Simulation summary

HSE06 hybrid DFT predicts that Ca2SiB2O7 [P2_1, no. 4] has a total spin moment of 0.00 μB per formula unit.
r2SCAN+U predicts that Ni2VO4 [I41/amd] has a magnetic moment of 3.00 μB/formula unit.
LDA (VWN) predicts that Ce2PdZnO6 [R-3, no. 148] (remark: another spin order may be lower) has a total magnetic moment of 1.92 μB/formula unit.
r2SCAN meta-GGA predicts that SrSiTeO6 [P312, no. 149] has a magnetic moment per formula unit of 0.00 μB.
DFT (PBE) gives EuCo2As2 [I4/mmm, no. 139] a total spin moment of 8.36 μB/formula unit.
DFT (PBEsol) gives FeCo2Ni [P4/mmm, no. 123] a net moment per formula unit of 6.27 μB.
DFT (PBE) gives CeB6 [Pm-3m, no. 221] (remark: other calculations of this phase find no net moment) a magnetic moment of 0.79 μB per formula unit.
r2SCAN meta-GGA gives Hf6NiGe2 [I4/m, no. 87] a net magnetic moment of 0.00 μB/formula unit.
r2SCAN meta-GGA predicts that Pt4NiAu [P4/mmm] (remark: doubtful) has a net moment of 2.10 μB/formula unit.
r2SCAN+rVV10 predicts that IrPSe [P2_13, no. 198] has a magnetic moment per formula unit of 0.00 μB.
optB86b-vdW gives AlSiS3 [R-3, no. 148] a net magnetic moment of 0.00 μB per formula unit.
r2SCAN meta-GGA predicts that NaAuCd4As2 [R-3m] has a total magnetic moment of 0.00 μB/formula unit.